Calculated properties

With PBE+D3(BJ), we obtain for LiGaO2 (P4/mmm, no. 123) a conventional cell volume (Z = 1) of 34.08 Å³.
With r2SCAN, we obtain for RhCuGa2 (Fm-3m, no. 225) a conventional cell volume (Z = 4) of 214.9 Å³ and a volume per atom of 13.43 Å³.
Calculations on In4GaP2As3 (C2, no. 5) with PET-MAD-S 1.6 (machine-learned potential) yield a conventional cell volume (20 atoms) of 521.7 Å³.
Calculations on MnAl3 (Cmcm, no. 63) with r2SCAN yield a conventional cell volume of 243.4 Å³ and a number of atoms in the cell of 16.
With HSE06+D3(BJ), we obtain for Al2InGaTe2SeS (Cm, no. 8) a conventional cell volume of 436.5 Å³ and a number of atoms in the cell of 16.
Calculations on In2Au4SbAs (I4/mmm, no. 139) with AM05 yield a conventional cell volume of 347.5 Å³, a number of atoms in the cell of 16 and a volume per atom of 21.72 Å³.
With r2SCAN, we obtain for TaInF6 (Fm-3m, no. 225) a conventional cell volume of 822.5 Å³, a number of atoms in the cell of 32 and a volume per atom of 25.70 Å³.
With PET-OMat-S+D3(BJ) (machine-learned potential), we obtain for Zr2TiS3Se3 (Cm) a conventional cell volume (18 atoms) of 397.9 Å³.
Calculations on AgCo2Sn (F-43m, no. 216) with RPBE yield a conventional cell volume (Z = 4) of 251.3 Å³.
Calculations on Cu2HgSiSe3S (Cm) with r2SCAN yield a conventional cell volume (Z = 2) of 346.4 Å³.
With r²SCAN+D4, we obtain for SiICl2 (C2/m, no. 12) a conventional cell volume (16 atoms) of 569.1 Å³.
With HSE06+D3, we obtain for W3SeS5 (C2/m, no. 12) a conventional cell volume of 617.0 Å³ and a number of formula units Z of 4.
With rev-vdW-DF2, we obtain for Bi2GeTe4 (R-3m, no. 166) a conventional cell volume (hexagonal axes) of 682.9 Å³ and a number of atoms in the cell of 21.
With SevenNet-l3i5 (machine-learned potential), we obtain for Rb2Mg8YLuSb8 (C2/m, no. 12) a conventional cell volume (40 atoms) of 1208 Å³.
Calculations on ZnCd2Sb2P4 (P-42m) with PBE yield a conventional cell volume of 233.7 Å³, a number of atoms in the cell of 9 and a volume per atom of 25.97 Å³.
Calculations on Cu2AlInF8 (Immm) with PBE yield a conventional cell volume of 338.4 Å³ and a number of atoms in the cell of 24.
Calculations on MnS2 (Pa-3, no. 205) with LAK (remark: doubtful) yield a conventional cell volume (Z = 4) of 237.0 Å³ and a volume per atom of 19.75 Å³.
With PBEsol, we obtain for Cd7Se3Te4 (R3m, no. 160) a conventional cell volume (hexagonal axes) of 1323 Å³, a number of formula units Z of 3 and a volume per atom of 31.51 Å³.
Calculations on SnSi11 (Cm, no. 8) with PBEsol yield a conventional cell volume (Z = 2) of 505.1 Å³.
With LDA, we obtain for InBNP (R3m, no. 160) a conventional cell volume (hexagonal axes) of 163.0 Å³, a number of formula units Z of 3 and a volume per atom of 13.59 Å³.
Calculations on NaNiAlF6 (P321, no. 150) with PBE+U yield a conventional cell volume (Z = 3) of 312.1 Å³ and a volume per atom of 11.56 Å³.
With r²SCAN+SOC, we obtain for NbZn (P4/mmm) a conventional cell volume of 31.75 Å³ and a number of formula units Z of 1.
Calculations on IrCo4Si10 (I4/mmm, no. 139) with MACE-MPA-0 (machine-learned potential) yield a conventional cell volume of 403.9 Å³ and a number of atoms in the cell of 30.
Calculations on BaPb2V6O18 (C2, no. 5) with r2SCAN yield a conventional cell volume (Z = 2) of 815.9 Å³.
With r2SCAN, we obtain for Mn3Pd7 (C2/m) a conventional cell volume (Z = 2) of 297.2 Å³.
With r²SCAN+rVV10, we obtain for Na3Ni10O20 (P-1, no. 2) a conventional cell volume of 380.5 Å³ and a number of atoms in the cell of 33.
Calculations on HgB3H2 (Fmmm, no. 69) with r²SCAN+rVV10 yield a conventional cell volume (96 atoms) of 1254 Å³ and a volume per atom of 13.06 Å³.
With PBEsol, we obtain for MoSnSe4 (Imma, no. 74) a conventional cell volume of 617.6 Å³, a number of atoms in the cell of 24 and a volume per atom of 25.73 Å³.
Calculations on Hg3Bi4Sb2 (P-1) with r²SCAN+rVV10 yield a conventional cell volume (18 atoms) of 552.1 Å³.
Calculations on WIr2Ga (P4/mmm, no. 123) with BEEF-vdW yield a conventional cell volume (Z = 1) of 59.23 Å³.
Calculations on SnGe3 (I-42d) with r2SCAN yield a conventional cell volume of 410.7 Å³ and a number of formula units Z of 4.
With PET-MAD-S 1.6 (machine-learned potential), we obtain for Al4P3As (Pmm2) a conventional cell volume of 168.8 Å³ and a number of atoms in the cell of 8.